First-principles data

r²SCAN+rVV10 run on Ba2Pd3ZnSb4 (space group P-4m2) finished: Ba-5d N(EF) per eV per Ba atom = 0.27, Pd-4d N(EF) per eV per Pd atom = 0.28, Zn-3d N(EF) per eV per Zn atom = 0.009, Sb-5s N(EF) per eV per Sb atom = 0.030, Sb-5p N(EF) per eV per Sb atom = 0.42
r2SCAN meta-GGA run on CaZnGa3 (space group I4mm, No. 107) finished: Ca-3d N(EF) per eV per Ca atom = 0.18, Zn-3d N(EF) per eV per Zn atom = 0.008, Ga-4s N(EF) per eV per Ga atom = 0.039, Ga-4p N(EF) per eV per Ga atom = 0.18
r2SCAN meta-GGA run on TbZnSn (space group P63/mmc, No. 194) finished: Tb-5d N(EF) per eV per Tb atom = 0.29, Zn-3d N(EF) per eV per Zn atom = 0.005, Sn-5s N(EF) per eV per Sn atom = 0.006, Sn-5p N(EF) per eV per Sn atom = 0.091
r2SCAN meta-GGA run on Ti6InC (space group R-3, No. 148) finished: Ti-3d N(EF) per eV per Ti atom = 0.82, In-5s N(EF) per eV per In atom = 0.006, In-5p N(EF) per eV per In atom = 0.10, C-2p N(EF) per eV per C atom = 0.10
r2SCAN meta-GGA run on Ca2Au2In3Ga (space group Cm, No. 8) finished: Ca-3d N(EF) per eV per Ca atom = 0.28, Au-5d N(EF) per eV per Au atom = 0.052, In-5s N(EF) per eV per In atom = 0.045, In-5p N(EF) per eV per In atom = 0.27, Ga-4s N(EF) per eV per Ga atom = 0.048, Ga-4p N(EF) per eV per Ga atom = 0.26
r2SCAN meta-GGA run on Sr2Pd2Sn3 (space group C2/m, No. 12) finished: Sr-4d N(EF) per eV per Sr atom = 0.53, Pd-4d N(EF) per eV per Pd atom = 0.20, Sn-5s N(EF) per eV per Sn atom = 0.065, Sn-5p N(EF) per eV per Sn atom = 0.43
r2SCAN meta-GGA run on Mg4RhPtGe2 (space group P-6m2, No. 187) finished: Rh-4d N(EF) per eV per Rh atom = 0.25, Pt-5d N(EF) per eV per Pt atom = 0.12, Ge-4s N(EF) per eV per Ge atom = 0.038, Ge-4p N(EF) per eV per Ge atom = 0.27
r2SCAN meta-GGA run on Zr4AsP3 (space group R-3m) finished: Zr-4d N(EF) per eV per Zr atom = 0.71, As-4s N(EF) per eV per As atom = 0.009, As-4p N(EF) per eV per As atom = 0.13, P-3p N(EF) per eV per P atom = 0.095